Cs5TlTa5VF36 (P-1) was studied in r2SCAN, where its conventional cell volume equals 848.2 Å³ and its number of formula units Z equals 1.
PbSnS2 (R-3m) was studied in PBEsol, where its volume of the unit cell (hexagonal axes, Z = 3) equals 294.9 Å³ and its volume per atom equals 24.58 Å³.